PBEsol with the coupling to phonons predicts that the Sr-Mg-In compound Sr₃Mg₆In₅ in Immm, #71 has a Sommerfeld constant γ of 25.28 mJ/(mol K²).